Crystal	Symmetry	Method	Result
YRuGe2	P21/m	DFT-r2SCAN	electrons per atom (filled shells, Ge 4p) 2.8; band centre from the Fermi level (filled shells, Ge 4p) -3.57 eV
CeVSb3	Pbcm	r²SCAN+rVV10	electrons per atom (filled shells, Ce 5d) 2.3; band centre from the Fermi level (filled shells, Ce 5d) -2.83 eV; electrons per atom (filled shells, Ce 4f) 1.2; band centre from the Fermi level (filled shells, Ce 4f) -0.49 eV; electrons per atom (filled shells, V 3d) 4.0; band centre from the Fermi level (filled shells, V 3d) -1.49 eV
Na2Pa2USe6	C2/m	r²SCAN+rVV10	electrons per atom (filled shells, Se 4p) 4.5; band centre from the valence band top (filled shells, Se 4p) -3.58 eV
Ca3AlP3	Pnma	DFT-r2SCAN	electrons per atom (filled shells, Al 3p) 2.0; electrons per atom (filled shells, P 3p) 4.6; band centre from the valence band top (filled shells, P 3p) -1.75 eV
FrSr2Nb3O10	P4/mmm	DFT-r2SCAN	electrons per atom (filled shells, Nb 4d) 2.6; band centre from the valence band top (filled shells, Nb 4d) -3.51 eV; electrons per atom (filled shells, O 2p) 5.0; band centre from the valence band top (filled shells, O 2p) -2.11 eV
AgMn2InS4	I-42m	DFT-r2SCAN	electrons per atom (filled shells, In 5p) 1.6; electrons per atom (filled shells, S 3p) 4.9; band centre from the valence band top (filled shells, S 3p) -2.82 eV
CaGa2MoO6	C2/c	r²SCAN+U	electrons per atom (filled shells, Ga 4s) 0.5; band centre from the valence band top (filled shells, Ga 4s) -6.99 eV; electrons per atom (filled shells, Ga 4p) 0.8; band centre from the valence band top (filled shells, Ga 4p) -4.81 eV; electrons per atom (filled shells, Mo 4d) 3.7; band centre from the valence band top (filled shells, Mo 4d) -3.64 eV
C14H9BrN2	P21	r²SCAN+rVV10	electrons per atom (filled shells, Br 4p) 5.0; band centre from the valence band top (filled shells, Br 4p) -2.39 eV
Hf2Te3Se	P-3m1	r²SCAN+rVV10	electrons per atom (filled shells, Hf 5d) 2.8; electrons per atom (filled shells, Te 5s) 1.8; band centre from the Fermi level (filled shells, Te 5s) -11.25 eV; electrons per atom (filled shells, Te 5p) 4.4; band centre from the Fermi level (filled shells, Te 5p) -2.80 eV; electrons per atom (filled shells, Se 4p) 4.5
La4IrAg2	C2/m	DFT-r2SCAN	electrons per atom (filled shells, La 5d) 2.1; band centre from the Fermi level (filled shells, La 5d) -1.79 eV; electrons per atom (filled shells, La 4f) 0.2; band centre from the Fermi level (filled shells, La 4f) -1.98 eV; electrons per atom (filled shells, Ir 5d) 7.9; band centre from the Fermi level (filled shells, Ir 5d) -2.98 eV
Rb4Np3SbTe8	R-3m	r²SCAN+rVV10	electrons per atom (filled shells, Rb 4p) 6.0; band centre from the valence band top (filled shells, Rb 4p) -11.78 eV; electrons per atom (filled shells, Np 6d) 1.9; electrons per atom (filled shells, Np 5f) 4.2; band centre from the valence band top (filled shells, Np 5f) -0.70 eV; electrons per atom (filled shells, Sb 5s) 2.0
CaLaInAl	F-43m	DFT-r2SCAN	electrons per atom (filled shells, La 5d) 2.4; band centre from the Fermi level (filled shells, La 5d) -2.08 eV; electrons per atom (filled shells, La 4f) 0.2; band centre from the Fermi level (filled shells, La 4f) -0.84 eV; electrons per atom (filled shells, In 5s) 1.3; band centre from the Fermi level (filled shells, In 5s) -5.49 eV